First-principles data

With r2SCAN meta-GGA, we obtain for hexagonal AlSH (No. 187) a volume of the unit cell of 33.08 Å³, a number of atoms in the cell of 3 and a volume per atom of 11.03 Å³.
Calculations on monoclinic AgMgGaSe3 (No. 8) with r2SCAN meta-GGA yield a volume of the unit cell of 305.0 Å³ and a number of atoms in the cell of 12.